Task: estimate the r²SCAN+rVV10 result for NdAl3C3 [P-6m2].
Answer: E$_f$ -0.33 eV per atom

Task: estimate the r2SCAN meta-GGA result for Ba$_3$GeS$_4$ [Cm].
Answer: E$_f$ -1.80 eV per atom

Q: What does PET-OMat-S (machine-learned potential) give for TaNbN$_2$ [P$\bar{6}$m2] (2:2 superlattice)?
A: The E$_f$ is -1.17 eV per atom.

Task: estimate the r²SCAN+rVV10 result for Na$_3$LuF$_6$ [Cm].
Answer: E$_f$ -3.52 eV per atom

Task: estimate the r2SCAN meta-GGA result for MgSc$_2$SiO$_6$ [R3].
Answer: E$_f$ -3.34 eV per atom

Task: estimate the r2SCAN meta-GGA result for Be$_6$Nb$_2$VN$_9$ [P1].
Answer: E$_f$ -1.09 eV per atom

Task: estimate the r2SCAN meta-GGA result for CsRb$_2$As [Fm$\bar{3}$m].
Answer: E$_f$ -0.40 eV per atom

Task: estimate the r2SCAN meta-GGA result for ZnCrF$_5$ [C2/c].
Answer: E$_f$ -2.84 eV per atom

Task: estimate the r2SCAN meta-GGA result for Mg(N$_3$)$_2$ [Ama2].
Answer: E$_f$ 0.09 eV per atom

Q: What does DFT (PBE) give for TiCoB$_4$ [Cmmm]?
A: The E$_f$ is -0.54 eV per atom.

Task: estimate the PET-OMat-S (machine-learned potential) result for TiC$_2$ [P6/mmm] (remark: doubtful: it relaxed to a cell whose proportions differ from the given one's by over 8%).
Answer: E$_f$ 0.50 eV per atom

Task: estimate the r2SCAN meta-GGA result for Li$_2$PtP [P6$_3$/mmc].
Answer: E$_f$ -0.80 eV per atom

Q: What does r2SCAN meta-GGA give for LiZnGa [P$\bar{3}$m1]?
A: The E$_f$ is -0.20 eV per atom.

Q: What does DFT (PBEsol) give for SiTaC$_2$ [R$\bar{3}$m]?
A: The E$_f$ is 0.06 eV per atom.

Q: What does r2SCAN meta-GGA give for InO(OH) [Pmn21]?
A: The E$_f$ is -1.57 eV per atom.

Task: estimate the DFT (PBE) result for CaNi$_2$Si [Pmmn].
Answer: E$_f$ -0.55 eV per atom

In the lab, MnO(OH) (monoclinic, P21/c) shows a formation enthalpy of -577 kJ/mol (298 K).
Q: What does PBE+U give for MnO(OH) [P1]?
A: The E$_f$ is -1.66 eV per atom.

Task: estimate the r2SCAN meta-GGA result for La$_3$AgNiO$_6$ [R$\bar{3}$c].
Answer: E$_f$ -2.72 eV per atom

Q: What does DFT (PBEsol) give for AcBC$_2$N$_2$ [P$\bar{1}$]?
A: The E$_f$ is -0.29 eV per atom.

As measured, ZnS (phase not stated) has a formation enthalpy of -205.6 kJ/mol, or -1.065 eV/atom (298 K).
Q: What does DFT (PBEsol) give for wurtzite ZnS [P6$_3$mc] (initially wurtzite)?
A: The E$_f$ is -0.81 eV per atom.

Task: estimate the r2SCAN meta-GGA result for AgNbO$_3$ [R3].
Answer: E$_f$ -2.08 eV per atom

Task: estimate the DFT (PBE) result for L12 VCo$_3$.
Answer: E$_f$ -0.18 eV per atom

Q: What does r2SCAN meta-GGA give for Nb2InC MAX phase [P63/mmc]?
A: The E$_f$ is -0.55 eV per atom.

Task: estimate the r²SCAN+rVV10 result for cadmium thiogallate (CdGa$_2$S$_4$).
Answer: E$_f$ -0.84 eV per atom